r2SCAN run on Nb2PdSn (P2_1/m) finished: energy above hull = 41 meV/atom, cohesive energy = 5.35 eV/atom, states at Fermi level = 0.55 per eV per atom, unenhanced Sommerfeld coefficient = 5.16 mJ/(mol K²), density = 9.36 g/cm³, formation energy with spin-orbit coupling = -0.288 eV/atom
r2SCAN run on HfRuSbTc (F-43m) finished: energy above hull = 0.0 meV/atom, cohesive energy = 5.89 eV/atom, states at Fermi level = 0.007 per eV per atom, unenhanced Sommerfeld coefficient = 0.068 mJ/(mol K²), density = 12.55 g/cm³, formation energy with spin-orbit coupling = -0.524 eV/atom